{"formula": "MoNa3O3F3", "sg": "#146", "case": "at 300 K", "xc": "r²SCAN", "cubic forces at classical thermal displacements percent of harmonic": 18, "four phonon percent of heat carrying phonons scattering": 11, "tunnelling percent of conductivity": 16}
{"formula": "CrMo5", "sg": "#65", "xc": "r²SCAN", "resistivity times mean free path along worst axis [×10⁻¹⁶ Ω m²]": 19.0}
{"formula": "CdGa2Te2Se2", "sg": "C2", "xc": "r2SCAN+rVV10", "energy above hull [meV/atom]": 12, "cohesive energy [eV/atom]": 3.12, "density [g/cm³]": 5.48, "formation energy with spin-orbit coupling [eV/atom]": -0.572}
{"formula": "SnZrAgS4", "sg": "#74", "xc": "r²SCAN", "elastic constant (C44) [GPa]": 22.0, "elastic constant (C55) [GPa]": 31.8, "elastic constant (C66) [GPa]": 14.7}
{"formula": "a-Al0.71La0.15Ba0.14O0.84N0.39", "xc": "r2SCAN+rVV10", "remark": "a learned potential made the glass", "harmonic heat capacity (500 K) [J/(g K)]": 0.612, "harmonic heat capacity (600 K) [J/(g K)]": 0.639}
{"formula": "Ti3Mn3Zn4O16", "sg": "#155", "xc": "HSE06", "volume [Å³/atom]": 10.9}
{"formula": "calcite-type ScBO3", "sg": "R-3c", "case": "Ge on B's site", "xc": "HSE06", "transition level above valence band (+1/-1) [eV]": 4.48, "transition level below conduction band (+1/-1) [eV]": 1.82}
{"formula": "AmNaCs2Br6", "sg": "#225", "xc": "r2SCAN+rVV10", "magnetisation [T]": 0.19}